First-principles data

crystal; space group; functional; remark; result
beta-ruthenium tetraphosphide; -; r²SCAN0; -; "unit cell volume (15 atoms) 229.7 Å³; volume per atom 15.31 Å³"
Nb2Ni12P7; P-6; DFT (r2SCAN); -; "volume of the conventional unit cell 240.0 Å³; number of atoms in the cell 21; volume per atom 11.43 Å³"
Mg₃Pt₂ZnSi₂; P3m1, no. 156; DFT (PBEsol); -; "unit cell volume (8 atoms) 129.6 Å³; volume per atom 16.20 Å³"
CoNiGeSi3; R3m; DFT (PBEsol); -; "unit cell volume (hexagonal axes) 239.0 Å³; number of formula units Z 3; volume per atom 13.28 Å³"
Li₄Br₃Cl; Pm3̄m, no. 221; PET-MAD-S 1.6 (machine-learned potential); -; "unit cell volume 156.3 Å³; number of formula units Z 1; volume per atom 19.54 Å³"
URuB₄; Cmmm, no. 65; DFT (r2SCAN); -; "volume of the unit cell (Z = 4) 245.0 Å³; volume per atom 10.21 Å³"
SrCd₂MnF₈; I4̄, no. 82; r²SCAN+U; -; cell volume V (24 atoms) 328.1 Å³
strontium hafnate; Ima2, no. 46; DFT (PBEsol); -; cell volume V (20 atoms) 295.0 Å³
Rh₄As₄Te₃Se; R3, no. 146; DFT (r2SCAN); -; "volume of the conventional unit cell (hexagonal axes) 697.7 Å³; number of atoms in the cell 36; volume per atom 19.38 Å³"
ZrCoCu₂; I4/mmm, no. 139; DFT (PBEsol); -; "unit cell volume 105.7 Å³; number of formula units Z 2"
In5P2As3; Imm2; DFT (r2SCAN); -; volume of the unit cell (20 atoms) 547.2 Å³
HfTiMnRu; F4̄3m, no. 216; DFT (r2SCAN); doubtful; "volume of the conventional unit cell 244.1 Å³; number of atoms in the cell 16"